Calculated properties

At the r²SCAN level, ZrTi<sub>6</sub>Mo<sub>2</sub> [P-3m1] shows an energy above the convex hull of 80 meV atom⁻¹, a cohesive energy of 4.98 eV/atom, a total DOS at the Fermi energy of 1.11 per eV per atom, a Sommerfeld parameter γ from the bare DOS at E<sub>F</sub> of 23.58 mJ/(mol K²) and a density of 6.06 g cm⁻³.
At the r²SCAN level, La<sub>5</sub>IrAg<sub>2</sub> [Pbam] shows an energy above the convex hull of 26 meV atom⁻¹, a cohesive energy of 4.46 eV/atom, a total DOS at the Fermi energy of 1.05 per eV per atom, a Sommerfeld parameter γ from the bare DOS at E<sub>F</sub> of 19.76 mJ/(mol K²), a density of 7.56 g cm⁻³ and a SOC-corrected formation energy of -0.388 eV/atom.
According to r²SCAN, Zr<sub>4</sub>Ru<sub>2</sub>N [Fd-3m] has an energy above the convex hull of 64 meV atom⁻¹, a cohesive energy of 6.67 eV/atom, a total DOS at the Fermi energy of 0.36 per eV per atom, a Sommerfeld parameter γ from the bare DOS at E<sub>F</sub> of 6.02 mJ/(mol K²) and a density of 8.17 g cm⁻³.
According to r²SCAN+rVV10, Ni<sub>3</sub>GaTe<sub>2</sub> [P6<sub>3</sub>/mmc] has an energy above the convex hull of 0.0 meV atom⁻¹, a cohesive energy of 4.11 eV/atom, a total DOS at the Fermi energy of 0.61 per eV per atom, a Sommerfeld parameter γ from the bare DOS at E<sub>F</sub> of 8.64 mJ/(mol K²), a density of 7.68 g cm⁻³ and a SOC-corrected formation energy of -0.306 eV/atom.